DFT results

NaO6SbSc2 (space group R3) by hybrid DFT (HSE06) => unit cell volume (hexagonal axes, Z = 3) 366.2 Å³, volume per atom 12.21 Å³
KZnSb (space group P63/mmc) by DFT (r2SCAN) => cell volume V (Z = 2) 187.0 Å³
Mn2NiSi6 (space group Cmmm) by DFT (r2SCAN) => cell volume V (18 atoms) 228.1 Å³
MgSe2Zn (space group Cmmm) by SevenNet-l3i5 (machine-learned potential) => cell volume 424.9 Å³, number of formula units Z 4, volume per atom 26.56 Å³
Fe2Mn2NiSe5 (space group C2) by DFT (r2SCAN) => cell volume (Z = 2) 455.0 Å³
MnAu (space group Pm-3m) by DFT (r2SCAN) (remark: not the ground state) => cell volume V (2 atoms) 33.07 Å³, volume per atom 16.54 Å³
O6SnSr2Zr (space group Amm2) by DFT (PBEsol) => cell volume 275.8 Å³, number of atoms in the cell 20, volume per atom 13.79 Å³
HfO6Pb2Ti (space group P4/mmm) by DFT (PBE) => volume of the unit cell 134.5 Å³, number of formula units Z 1